Simulation summary

Co9ThSi2 [I41/amd, No. 141]
functional: DFT-HSE06
remark: doubtful: it relaxed to a cell whose proportions differ from the given one's by over 8%
average DOS within approximately ±0.4 eV of the Fermi level: 0.345 states/eV per atom
near-EF spin polarization: 0.60 %
largest atomic spin magnetic moment: 1.950 μB

InF3 (01-15) [R-3c, No. 167], terminated by half a layer of In, with F beneath
functional: DFT-r2SCAN
computed surface band gap: 3.01 eV